DFT results

According to r2SCAN+rVV10, InGaSnGe2Te (012) (Pmma) has a specific surface energy of 0.70 J m-2.

At the DFT-r2SCAN level, the (001) surface of SrBeF4 (P21/c) (ending in F over F, Sr and BeF) shows a specific surface energy of 0.48 J m-2.

At the DFT-r2SCAN level, the (10-10) surface of Li2Fe2Ru2O9 (P-3c1) shows a specific surface energy of 1.07 J m-2.

According to DFT-r2SCAN, the (0001) surface of La6IrO12 (R-3) has a specific surface energy of 0.72 J m-2.

According to DFT-r2SCAN, wurtzite ZnS (21-30) (P63mc) (top layer ZnS, then ZnS) has a specific surface energy of 0.51 J m-2.

At the DFT-r2SCAN level, intermetallic TbMgGa3 (010) (Cmcm) shows a specific surface energy of 0.78 J m-2.

At the DFT-PBEsol level, a (100)-oriented surface of InGa2AlO6 (indium gallium aluminum oxide) (C2/c) shows a specific surface energy of 1.07 J m-2.

According to DFT-r2SCAN, the (001) surface of LiCu5V2S8 (P-42m) (remark: may be polar) has a specific surface energy of 0.39 J m-2.